According to LDA, Ru3Ge (Fm-3m) has a cell volume per atom of 13.4 Å³/atom.
According to r2SCAN, the CuZnF4(010) surface (C2/c) (4 F termination above Zn) has an isotropic surface stress f (tensile positive) of 0.4 N/m.